Calculated properties

At the r²SCAN level, NbCu2 (space group P6/mmm) shows a conventional cell volume (Z = 1) of 40.47 Å³.
According to PBE, Ba2ScBiO6 (space group P4/mmm) has a conventional cell volume (Z = 1) of 153.6 Å³ and a volume per atom of 15.36 Å³.
At the PBEsol level, Rh5Cd (space group P4/mmm) shows a unit cell volume (Z = 1) of 85.72 Å³.
According to HSE06, L12 NbRh3 has a unit cell volume of 56.84 Å³ and a number of atoms in the cell of 4.
According to r²SCAN, Sr3N2 (space group Ia-3) has a conventional cell volume of 1842 Å³ and a number of atoms in the cell of 80.
At the PBEsol level, Ga3SbAs2 (space group P3m1) shows a unit cell volume of 148.0 Å³ and a number of atoms in the cell of 6.
According to PBEsol, BaSeBr (space group Immm) has a cell volume V (12 atoms) of 421.8 Å³.
At the PET-OMat-S (machine-learned potential) level, WSiC2 (space group P3m1) shows a cell volume (Z = 1) of 46.94 Å³.
According to rev-vdW-DF2, CuP (space group Cmcm) has a unit cell volume of 121.1 Å³ and a number of atoms in the cell of 8.
According to r²SCAN, SrO2 (space group P4_2/mnm) has a unit-cell volume (Z = 2) of 91.50 Å³ and a volume per atom of 15.25 Å³.
According to r²SCAN, MoRuRhPt (space group Pmmm) has a unit-cell volume (Z = 1) of 57.44 Å³.
According to MS-PBEl, CaGa2TiO6 (space group R3) has a cell volume V (hexagonal axes, Z = 3) of 331.5 Å³ and a volume per atom of 11.05 Å³.